According to r2SCAN+rVV10, BaPbB2O6 (R-3, no. 148) has a net magnetic moment of 0.00 μB/formula unit.

At the r2SCAN meta-GGA level, Fe2CdTe4 (I-42m, no. 121) shows a net magnetic moment of 0.00 μB/formula unit.

At the DFT-LDA level, VReS3Te (P3m1) shows a net magnetic moment of 0.41 μB/formula unit.

At the r2SCAN+rVV10 level, PtBi24As7S48 (P1, no. 1) (remark: the magnetic order is undecided) shows a net magnetic moment of 1.00 μB/formula unit.

According to r2SCAN meta-GGA, V5Mn2Zn3 (P4/mmm) has a net magnetic moment of 2.13 μB/formula unit.

According to r2SCAN+rVV10, RbK4Cl5 (Pmmm) has a net magnetic moment of 0.00 μB/formula unit.

At the r2SCAN+rVV10 level, BeNaAs (P6_3/mmc, no. 194) shows a net magnetic moment of 0.00 μB/formula unit.

According to r2SCAN meta-GGA, Al2GeAs (P-4m2, no. 115) has a net magnetic moment of 0.00 μB/formula unit.

At the r2SCAN meta-GGA level, LaAsN2 (P2_1/c, no. 14) shows a net magnetic moment of 0.00 μB/formula unit.

At the DFT-LDA level, NiPdFe (Amm2, no. 38) (remark: another spin order may be lower) shows a net magnetic moment of 3.81 μB/formula unit.

At the r2SCAN meta-GGA level, Ga2Zr2Sc (P4/mbm, no. 127) shows a net magnetic moment of 1.04 μB/formula unit.

At the r2SCAN meta-GGA level, SnNi4Sc (F-43m, no. 216) shows a net magnetic moment of 0.00 μB/formula unit.